DFT-r2SCAN gives Ba5Bi2OTe (space group P4/mmm) a volume of the unit cell of 356.5 Å³ and a number of formula units Z of 1. DFT-r2SCAN predicts that CsRbSrSi4 (space group R3) has a volume of the unit cell (hexagonal axes) of 2757 Å³ and a number of formula units Z of 12. optB88-vdW predicts that Si2Ge3C3 (space group R3m) has a volume of the unit cell (hexagonal axes) of 346.3 Å³, a number of formula units Z of 3 and a volume per atom of 14.43 Å³. vdW-DF-C09 gives ScPd2Si2 (space group I4/mmm) a volume of the unit cell (Z = 2) of 158.4 Å³. DFT-PBEsol gives Pt4Co4Al (space group I4/mmm) a volume of the unit cell (Z = 2) of 232.6 Å³. optB88-vdW predicts that TiWNiAl (space group F-43m) has a volume of the unit cell (16 atoms) of 229.9 Å³ and a volume per atom of 14.37 Å³. DFT-r2SCAN gives K2AgCuTe2 (space group P-6m2) a volume of the unit cell of 182.7 Å³ and a number of atoms in the cell of 6. SevenNet-0 (machine-learned potential) predicts that GdY2Fe9 (space group R3m) has a volume of the unit cell (hexagonal axes) of 548.7 Å³ and a number of atoms in the cell of 36. vdW-DF-C09 gives InGaO2 (space group P4mm) (remark: doubtful: it relaxed to a cell whose proportions differ from the given one's by over 8%) a volume of the unit cell of 60.70 Å³ and a number of formula units Z of 1. DFT-PBEsol gives Al4N2PAs (space group R3m) a volume of the unit cell (hexagonal axes) of 369.1 Å³, a number of atoms in the cell of 24 and a volume per atom of 15.38 Å³. HSEsol gives RhPt5 (space group C2/m) a volume of the unit cell (12 atoms) of 174.4 Å³ and a volume per atom of 14.53 Å³. DFT-PBE gives ordered Hf0.5Ti0.5S2 (space group P21/m) a volume of the unit cell of 228.3 Å³ and a number of atoms in the cell of 12.